With r2SCAN meta-GGA, we obtain for Cu1 Li2 Mn1 P2 [I-42d] a volume of the unit cell of 357.6 Å³ and a number of atoms in the cell of 24.